Simulation summary

non-crystalline hafnium silicon oxide (Hf$_{0.88}$Si$_{0.12}$O$_{2}$)
functional: r2SCAN+rVV10
remark: a learned potential made the glass
harmonic heat capacity at 500 K: 0.342 kJ/(kg K)
harmonic heat capacity at 600 K: 0.355 kJ/(kg K)

Zr$_{3}$Co$_{2}$PdAl$_{3}$ (space group P$\bar{6}$2m)
functional: r2SCAN+rVV10
density of states within about 0.2 eV of the Fermi energy: 0.505 states/eV per atom

Y$_{2}$PtIn$_{8}$ (space group P4/mmm)
functional: r2SCAN
lightness (L*): 85
CIE a*: 0.00
colour coordinate b*: 0.00
C* value in CIELAB color space: 0.00

bismuth oxide (space group P1)
functional: r2SCAN
Bi 6s PDOS per atom integrated over occupied states: 1.7
occupied Bi 6s band center relative to the valence band maximum: -8.42 eV
Bi 6p PDOS per atom integrated over occupied states: 1.4
occupied Bi 6p band center relative to the valence band maximum: -3.54 eV
O 2p PDOS per atom integrated over occupied states: 5.0
occupied O 2p band center relative to the valence band maximum: -2.56 eV

InAlSe2 (space group P-1)
functional: r2SCAN+rVV10
density: 4.65 g cm⁻³

CaZnSi (space group P6$_{3}$/mmc)
functional: HSE06 + SOC
intrinsic σ/τ along the a axis at 300 K: 25 ×10¹⁸ per Ω m s
intrinsic σ/τ along the a axis at 600 K: 32 ×10¹⁸ per Ω m s
intrinsic σ/τ along the a axis at 900 K: 41 ×10¹⁸ per Ω m s
intrinsic c-axis conductivity per unit relaxation time (σ$_{c}$/τ) at T = 300 K: 15 ×10¹⁸ per Ω m s
intrinsic c-axis conductivity per unit relaxation time (σ$_{c}$/τ) at T = 600 K: 18 ×10¹⁸ per Ω m s
intrinsic c-axis conductivity per unit relaxation time (σ$_{c}$/τ) at T = 900 K: 22 ×10¹⁸ per Ω m s

ordered Hg$_{0.25}$Zn$_{0.75}$Se (space group Pmn2$_{1}$)
functional: r2SCAN+rVV10
44 component of the elastic stiffness tensor in Voigt notation: 20.1 GPa
55 component of the elastic stiffness tensor in Voigt notation: 20.2 GPa
66 component of the elastic stiffness tensor in Voigt notation: 22.6 GPa

Y$_{4}$Mg$_{3}$Al (space group R$\bar{3}$m)
functional: r2SCAN
lightness (L*): 78
CIE a*: 0.00
colour coordinate b*: -2
C* value in CIELAB color space: 2